DFT results

cubic In2O3(100)/tetragonal PtS(101) stack by r2SCAN+rVV10 => ideal work of separation (W_sep) 1.20 J m-2, minimum atom–atom distance between film and substrate 1.97 Å, dipole potential step across the interface 0.10 eV
cubic HfB12(100)/hexagonal Mg(10-10) stack by r2SCAN+rVV10 => ideal work of separation (W_sep) 2.78 J m-2, minimum atom–atom distance between film and substrate 2.19 Å, contact potential 1.23 eV